IrCuAl4 in C2/m by HISS → unit cell volume 168.9 Å³, number of formula units Z 2, volume per atom 14.07 Å³
Ti2VMoN2 in No. 44 by optPBE-vdW → cell volume V (12 atoms) 145.4 Å³
CdO in F-43m by DFT-PBEsol → volume of the conventional unit cell 129.0 Å³, number of atoms in the cell 8, volume per atom 16.12 Å³
CaNi2P2 in No. 139 by PET-OMat-S (machine-learned potential) → volume of the unit cell 143.3 Å³, number of atoms in the cell 10
In3Ga2ScN6 in No. 25 by GFN1-xTB (tight binding) → unit cell volume 155.7 Å³, number of formula units Z 1
YZnSbS in No. 166 by PET-OMAD-S+D3(BJ) (machine-learned potential) → unit cell volume (hexagonal axes) 546.6 Å³, number of atoms in the cell 24
InGa5As2P4 in No. 1 by GFN1-xTB (tight binding) → unit cell volume (Z = 1) 278.4 Å³, volume per atom 23.20 Å³
FeNiGe in No. 194 by optB86b-vdW → cell volume 72.10 Å³, number of atoms in the cell 6, volume per atom 12.02 Å³
fcc La in Fm-3m by DFT-r2SCAN → unit cell volume (4 atoms) 147.9 Å³
CaGa2S2Te2 in C2 by DFT-HSE06 → volume of the unit cell (14 atoms) 410.5 Å³
CoSbS in P21/c by DFT-r2SCAN → unit cell volume 203.7 Å³, number of atoms in the cell 12
La4Pt4I3Br in No. 8 by PET-OMat-S+D3(BJ) (machine-learned potential) → volume of the unit cell 749.9 Å³, number of formula units Z 2
Hf4Se4TeS3 in No. 156 by rVV10 → volume of the unit cell 308.7 Å³, number of formula units Z 1
LaNi2SbAs in No. 129 by DFT-r2SCAN → volume of the conventional unit cell 187.0 Å³, number of atoms in the cell 10
SrAl2As2 in No. 194 by r2SCAN+D3(BJ)-ATM → conventional cell volume 244.6 Å³, number of formula units Z 2
PbLa2SnO6 in R3 by DFT (LDA) → volume of the conventional unit cell (hexagonal axes) 466.0 Å³, number of atoms in the cell 30
BaSrTi2O6 (BST 50/50) in No. 99 by MACE-MPA-0+D3(BJ) (machine-learned potential) → unit cell volume (10 atoms) 125.1 Å³
Hf6PtAs2 in No. 189 by DFT-r2SCAN → unit cell volume (Z = 1) 175.0 Å³
SmThN2Br in No. 10 by DFT-r2SCAN → cell volume V (10 atoms) 210.4 Å³, volume per atom 21.04 Å³
Y3Cu4Au2 in C2/m by DFT-r2SCAN → unit cell volume (18 atoms) 348.8 Å³
Pd8CuAuIn6 in No. 139 by SevenNet-l3i5 (machine-learned potential) → volume of the conventional unit cell (32 atoms) 556.0 Å³
β-indium(II) selenide in No. 194 by r2SCAN+rVV10 → volume of the conventional unit cell (Z = 4) 236.6 Å³
Cd2HgMg2S5 in R3m by DFT-PBEsol → unit cell volume (hexagonal axes, 30 atoms) 719.5 Å³
Zr2PdIrCu2In2 in P-4m2 by DFT-r2SCAN → unit cell volume (Z = 1) 136.3 Å³
LaCuO3 in No. 40 by DFT-r2SCAN → volume of the unit cell (20 atoms) 278.2 Å³
LaRh2P in No. 65 by DFT-r2SCAN → unit cell volume (Z = 4) 293.6 Å³
Sc2PdGa2 in No. 127 by SevenNet-l3i5 (machine-learned potential) → volume of the unit cell 183.9 Å³, number of atoms in the cell 10, volume per atom 18.39 Å³
Pd3AuP8 in No. 148 by DFT-r2SCAN → volume of the unit cell (hexagonal axes, 36 atoms) 584.3 Å³
Li2Mg2SbBi in No. 99 by PBEsol+D3 → unit cell volume 142.1 Å³, number of atoms in the cell 6, volume per atom 23.69 Å³
BeZn3S2Se2 in No. 6 by DFT-HSE06 → conventional cell volume (Z = 1) 159.9 Å³
RaIn2Br6 in R3 by HSE06+D3(BJ) → unit-cell volume (hexagonal axes) 1019 Å³, number of atoms in the cell 27
HfSnO4 in No. 65 by DFT-r2SCAN → volume of the unit cell 148.3 Å³, number of formula units Z 2